First-principles data

Q: What does HSE06+SOC give for conduction-band electrons in CdZrF₆ (Fm3̄m)?
A: The peak thermoelectric power factor per relaxation time at 600 K for a thermopower magnitude of 100 μV/K or more is 9.5 ×10¹⁰ W/(m K² s).

Task: estimate the r2SCAN+SOC result for conduction-band electrons in C₂H₂N₈O₃Pb (C2/c).
Answer: (S²σ/τ)_max at T = 300 K 8.3 ×10¹⁰ W/(m K² s), (S²σ/τ)_max at T = 600 K 11 ×10¹⁰ W/(m K² s) and (S²σ/τ)_max at T = 900 K 12 ×10¹⁰ W/(m K² s)

Q: What does r2SCAN+SOC give for electrons in Al2Te5 (I4/m)?
A: The peak thermoelectric power factor per relaxation time at 300 K for a thermopower magnitude of 100 μV/K or more is 7.3 ×10¹⁰ W/(m K² s).

Q: What does HSE06+SOC give for conduction-band electrons in rock-salt PbTe?
A: The (S²σ/τ)_max at T = 300 K is 5.1 ×10¹⁰ W/(m K² s), the (S²σ/τ)_max at T = 600 K is 22 ×10¹⁰ W/(m K² s) and the (S²σ/τ)_max at T = 900 K is 51 ×10¹⁰ W/(m K² s).

Task: estimate the r2SCAN+SOC result for conduction-band electrons in Ba₅P₂O₂ (Ima2).
Answer: peak thermoelectric power factor per relaxation time at 300 K for a thermopower magnitude of 100 μV/K or more 2.5 ×10¹⁰ W/(m K² s) and peak thermoelectric power factor per relaxation time at 600 K for a thermopower magnitude of 100 μV/K or more 12 ×10¹⁰ W/(m K² s)

Task: estimate the HSE06+SOC result for conduction-band electrons in ordered CuIn₀.₅Al₀.₅S₂ (I4̄2m).
Answer: (S²σ/τ)_max at T = 300 K 1.9 ×10¹⁰ W/(m K² s), (S²σ/τ)_max at T = 600 K 5.1 ×10¹⁰ W/(m K² s) and (S²σ/τ)_max at T = 900 K 12 ×10¹⁰ W/(m K² s)

Task: estimate the HSE06+SOC result for positive charge carriers (holes) in KPO₂F₂ (Pnma) (remark: The holes are so heavy that they may hop rather than move in bands, which the calculation assumes).
Answer: (S²σ/τ)_max at T = 300 K 9.4 ×10¹⁰ W/(m K² s), (S²σ/τ)_max at T = 600 K 9.2 ×10¹⁰ W/(m K² s) and (S²σ/τ)_max at T = 900 K 7.4 ×10¹⁰ W/(m K² s)

Task: estimate the r2SCAN+SOC result for positive charge carriers (holes) in perovskite YGaO₃.
Answer: (S²σ/τ)_max at T = 300 K 18 ×10¹⁰ W/(m K² s), (S²σ/τ)_max at T = 600 K 24 ×10¹⁰ W/(m K² s) and (S²σ/τ)_max at T = 900 K 25 ×10¹⁰ W/(m K² s)

Q: What does r2SCAN+SOC give for holes in ilmenite CdSnO3 (R-3)?
A: The (S²σ/τ)_max at T = 300 K is 33 ×10¹⁰ W/(m K² s), the (S²σ/τ)_max at T = 600 K is 38 ×10¹⁰ W/(m K² s) and the (S²σ/τ)_max at T = 900 K is 40 ×10¹⁰ W/(m K² s).

Task: estimate the r2SCAN+SOC result for positive charge carriers (holes) in ZnGeAs₂ (P4̄m2) (remark: The undoped crystal's own electrons and holes change the coefficient by 10 μV/K or more up to 10²⁰ per cm³ at 300 K, up to 10²⁰ at 600 K and up to 10²⁰ at 900 K, and the second set's often at heavier doping and lower temperature too. Those values, of which some even have their sign reversed, hang on the overlap, and on giving electrons and holes the same relaxation time. r2SCAN can close a real gap).
Answer: (S²σ/τ)_max at T = 300 K 7.6 ×10¹⁰ W/(m K² s), (S²σ/τ)_max at T = 600 K 29 ×10¹⁰ W/(m K² s) and (S²σ/τ)_max at T = 900 K 60 ×10¹⁰ W/(m K² s)

Task: estimate the r2SCAN+SOC result for holes in CdP2 (I4122) (remark: The undoped crystal's own electrons and holes change the coefficient by 10 μV/K or more up to 10¹⁸ per cm³ at 900 K, and the second set's often at heavier doping and lower temperature too. Those values hang on the gap, and on giving electrons and holes the same relaxation time. r2SCAN usually makes a gap too narrow. HSE06 gives these bands a gap of 1.36 eV).
Answer: (S²σ/τ)_max at T = 300 K 7.9 ×10¹⁰ W/(m K² s), (S²σ/τ)_max at T = 600 K 22 ×10¹⁰ W/(m K² s) and (S²σ/τ)_max at T = 900 K 38 ×10¹⁰ W/(m K² s)

Q: What does r2SCAN+SOC give for positive charge carriers (holes) in Sr₂ZnP₂ (Cmc2₁)?
A: The peak thermoelectric power factor per relaxation time at 300 K for a thermopower magnitude of 100 μV/K or more is 3.7 ×10¹⁰ W/(m K² s) and the peak thermoelectric power factor per relaxation time at 600 K for a thermopower magnitude of 100 μV/K or more is 16 ×10¹⁰ W/(m K² s).

Task: estimate the r2SCAN+SOC result for conduction-band electrons in Na₃AgO₂ (Ibam).
Answer: (S²σ/τ)_max at T = 300 K 3.5 ×10¹⁰ W/(m K² s), (S²σ/τ)_max at T = 600 K 9.7 ×10¹⁰ W/(m K² s) and (S²σ/τ)_max at T = 900 K 18 ×10¹⁰ W/(m K² s)

Task: estimate the r2SCAN+SOC result for conduction-band electrons in ZnWO₄ (C2/c).
Answer: (S²σ/τ)_max at T = 300 K 11 ×10¹⁰ W/(m K² s), (S²σ/τ)_max at T = 600 K 24 ×10¹⁰ W/(m K² s) and (S²σ/τ)_max at T = 900 K 30 ×10¹⁰ W/(m K² s)

Q: What does HSE06+SOC give for conduction-band electrons in trigonal Li₂ZrF₆ (remark: The electrons are so heavy that they may hop rather than move in bands, which the calculation assumes)?
A: The (S²σ/τ)_max at T = 300 K is 13 ×10¹⁰ W/(m K² s), the (S²σ/τ)_max at T = 600 K is 14 ×10¹⁰ W/(m K² s) and the (S²σ/τ)_max at T = 900 K is 12 ×10¹⁰ W/(m K² s).

Task: estimate the HSE06+SOC result for positive charge carriers (holes) in MgHfPt₂Sb₂ (I4̄2d).
Answer: (S²σ/τ)_max at T = 300 K 3.9 ×10¹⁰ W/(m K² s), (S²σ/τ)_max at T = 600 K 13 ×10¹⁰ W/(m K² s) and (S²σ/τ)_max at T = 900 K 27 ×10¹⁰ W/(m K² s)